DFT results

orthorhombic Ca3Zn4Si4 in Immm, (001) surface, Zn-terminated, with Si beneath and, on the other side, Ca-terminated, with Si beneath; r2SCAN; surface energy averaged over both terminations: 1.07 J/m²; average tensile surface stress (τ_11 + τ_22)/2: 0.4 N/m
rhombohedral CdGa4As4Se in R3m, (10-14) surface, terminated by a half-occupied layer of Ga, with Se beneath and, on the other side, terminated by a half-occupied layer of Ga, with GaAs beneath; r2SCAN; surface energy averaged over both terminations: 0.82 J/m²; average tensile surface stress (τ_11 + τ_22)/2: 0.9 N/m
monoclinic Li4(O2)3 in Cc, (11-1) surface, O-terminated, with LiO2 beneath and, on the other side, terminated by 2 O, with 2 Li beneath; r2SCAN; surface energy averaged over both terminations: 0.34 J/m²; average tensile surface stress (τ_11 + τ_22)/2: -0.3 N/m